First-principles data

Within r2SCAN+rVV10, MgSn2Bi (P2_1/m) is found to have a magnitude of C_Q(Bi) of 565 MHz and a highest-frequency Bi NQR line of 91.7 MHz.